formula  symmetry  functional  remark  result
La3Ni2PtZn3  P-62m  r²SCAN  -  DOS at E_F 0.71 per eV per atom
Cs4IBr3  Cmmm  r2SCAN+rVV10  -  conduction-band effective mass 0.38 m_e
HfTiMoPd  P4mm  GAM  -  E_f -0.31 eV per atom
Mg2Cr5C3  P21/m  r²SCAN  -  energy above the convex hull of competing phases 54 meV atom⁻¹; atomisation energy per atom 4.32 eV per atom; density of states at the Fermi level 0.46 per eV per atom
BaAl2Te4  Cccm  r2SCAN+rVV10  -  energy above hull (E_hull) 0.0 meV atom⁻¹; atomisation energy per atom 3.88 eV per atom; density ρ 4.72 g/cm^3; ΔE_f with SOC -1.051 eV per atom
KCuPu2Te4  Cmcm  r2SCAN+rVV10  -  m_e* along a 9.0 m_e; m_e*[001] 11 m_e
Li3PmSc2S6  C2/m  r²SCAN  4f levels left out  energy above hull (E_hull) 18 meV atom⁻¹; density ρ 3.22 g/cm^3
LaRu2PN  Cmcm  r²SCAN  -  ratio of absorption cross-section to particle volume for a small sphere suspended in water at wavelengths of 400 to 700 nm 16 μm²/μm³; ratio of absorption cross-section to particle volume for a small sphere suspended in water at wavelengths of 700 to 1350 nm 5.3 μm²/μm³